crystal, space group, method, result
CNbV, P3m1, r2SCAN meta-GGA, C11 429 GPa; C12 147 GPa; C13 120 GPa; C33 420 GPa; C44 46.3 GPa; C14 -45.2 GPa
Na3Mn2ScSe6, C2/m, r2SCAN meta-GGA, site-projected magnetic moment of Mn 4.01 μ_B; site-projected magnetic moment of Sc 0.04 μ_B